{"formula": "C10H10Br4MnN2", "sg": "C2/c", "xc": "r2SCAN+rVV10 and HSE06", "total (electronic + ionic) dielectric constant": 6.3}
{"formula": "Zr8In", "sg": "I4/mmm", "xc": "r2SCAN meta-GGA", "absorptive part of the interband relative permittivity at 3 eV": 16, "absorptive part of the interband relative permittivity at 5 eV": 7.1}
{"formula": "MgZr4InC2", "sg": "P-6m2", "xc": "AM05", "formation energy [eV/atom]": -0.66}
{"formula": "SiSe2 (silicon diselenide)", "sg": "P21/c", "case": "absolute temperature 300 K", "xc": "r2SCAN+rVV10", "Λ_median of heat-carrying phonons [nm]": 14, "median group velocity of heat-carrying phonons [km/s]": 1.3, "median lifetime of heat-carrying phonons [ps]": 11}
{"formula": "Co3(N2H4)2(N3)6", "sg": "P21/c", "xc": "r2SCAN meta-GGA", "effective DOS N_v (T = 300 K) [cm^-3]": 5.9e+20, "energy separation to the next valence band of the same spin [eV]": 0.00, "absolute VBM↑–VBM↓ separation [eV]": 0.10}
{"formula": "CoAl(110)/orthorhombic perovskite-structured NaTaO3(001) interface", "xc": "r2SCAN+rVV10", "remark": "this method failed its lab check", "work of separation W_sep [J/m^2]": 1.13, "effective work of adhesion min(W_sep, 2γ_metal) [J/m^2]": 1.13, "equilibrium contact angle [degrees]": 125}
{"formula": "K3TlNp2Te6", "sg": "C2/m", "xc": "r2SCAN+rVV10", "N(E_F) [per eV per atom]": 0.27}
{"formula": "Sc2GaP", "sg": "Cmcm", "xc": "r2SCAN meta-GGA", "principal EFG component V_zz at the Ga site [×10²¹ V/m²]": -2.50, "η_Q(Ga)": 0.26, "Ga quadrupolar coupling magnitude [MHz]": 10.3, "highest nuclear quadrupole resonance frequency of gallium [MHz]": 5.23, "principal EFG component V_zz at the P site [×10²¹ V/m²]": -2.23, "η_Q(P)": 0.08}
{"formula": "NbVO5", "sg": "P4/nmm", "case": "p-type carriers", "xc": "r2SCAN with spin–orbit coupling", "Seebeck coefficient S at T = 900 K and doping concentration 1e+18 cm⁻³ [μV K⁻¹]": 851, "Seebeck coefficient S at T = 900 K and doping concentration 1e+19 cm⁻³ [μV K⁻¹]": 653, "Seebeck coefficient S at T = 900 K and doping concentration 1e+20 cm⁻³ [μV K⁻¹]": 454, "Seebeck coefficient S at T = 900 K and doping concentration 1e+21 cm⁻³ [μV K⁻¹]": 257}
{"formula": "BaMg2Ag2In2", "sg": "R-3m", "xc": "r2SCAN meta-GGA", "unscreened free-carrier plasma energy ħω_p [eV]": 4.65, "unscreened plasma energy (minimum over polarisation directions) [eV]": 2.36, "lowest plasmon excitation energy [eV]": 9.60, "localized surface plasmon resonance quality factor −ε_1/ε_2 at 633 nm": 0.21, "solar absorptance of an opaque sample [%]": 37, "daylight transmission at 10 nm thickness [%]": 34}
{"formula": "KAuCdS2", "sg": "P2/c", "xc": "DFT (PBEsol)", "m_e* [m0]": 0.40}
{"formula": "ML MoTe2 supported on Ta(100)", "xc": "r2SCAN+rVV10", "remark": "the sheet didn't stay whole", "energy per unit area to separate the interface into unrelaxed slabs [J/m^2]": 1.968, "interfacial separation d_int [Å]": 2.545, "work function Φ of the contact [eV]": 3.936, "vacuum level shift on adding the 2D layer [eV]": 0.307}
{"formula": "hexagonal diamond silicon", "sg": "P63/mmc", "case": "substitutional Ga", "xc": "HSE06 hybrid DFT", "acceptor level (0/−) above E_v [eV]": 0.04, "acceptor level (0/−) below E_c [eV]": 0.93, "lab value": "Si (Fd-3m): defect level above the valence band 0.0723 eV (for Ga, acceptor); Si (diamond, Fd-3m): defect level above the valence band 0.072 eV (single crystal, for Ga, acceptor)"}
{"formula": "AgGaSe2(101) [I-42d] on InP(110) [F-43m]", "xc": "r2SCAN+rVV10 with HSE06 band edges", "valence band offset (AgGaSe2 relative to InP) [eV]": 0.07, "conduction band offset (AgGaSe2 relative to InP) [eV]": 0.07}
{"formula": "Al4SiC4", "sg": "Pnma", "xc": "r2SCAN+rVV10", "calculated density [g/cm3]": 3.05, "ΔE vs. competing phases [meV/atom]": 33, "cohesive energy [eV/atom]": 5.84, "lab value": "Al4SiC4 (hexagonal, P63mc): density 3.03 g/cm³"}
{"formula": "Y3CS2", "sg": "C2/m", "xc": "r2SCAN meta-GGA", "formation energy [eV/atom]": -1.83}